First-principles data

According to r²SCAN, Y4AlBi [F-43m] has an energy above the hull (EAH) of 83 meV per atom, a cohesive energy (E<sub>coh</sub>) of 4.21 eV per atom, a density of states at the Fermi energy of 0.65 per eV per atom, a Sommerfeld parameter γ from the bare DOS at E<sub>F</sub> of 9.12 mJ/(mol K²), a crystallographic density D<sub>x</sub> of 5.60 g/cm³ and a heat of formation with spin-orbit effects included of -0.475 eV per atom.

According to r²SCAN, ScPd2Ga [Fm-3m] has an energy above the hull (EAH) of 0.0 meV per atom, a cohesive energy (E<sub>coh</sub>) of 4.65 eV per atom, a density of states at the Fermi energy of 0.47 per eV per atom, a Sommerfeld parameter γ from the bare DOS at E<sub>F</sub> of 4.40 mJ/(mol K²) and a crystallographic density D<sub>x</sub> of 8.55 g/cm³.